Simulation summary

tristrontium tungstate (Sr3WO6) (space group R-3, rhombohedral) by DFT-r2SCAN → W 5d orbital occupancy per atom 3.0, normalized first moment of the occupied W 5d projected density of states about the VBM -3.66 eV, O 2p orbital occupancy per atom 5.1, normalized first moment of the occupied O 2p projected density of states about the VBM -1.63 eV
Ti3Ir2CuGaAl2 (space group Amm2) by DFT-r2SCAN → Ti 3d orbital occupancy per atom 2.9, DOS-weighted average of E − E_F over occupied Ti 3d states -2.46 eV, Ir 5d orbital occupancy per atom 8.0, DOS-weighted average of E − E_F over occupied Ir 5d states -3.65 eV, Cu 3d orbital occupancy per atom 9.7, DOS-weighted average of E − E_F over occupied Cu 3d states -4.30 eV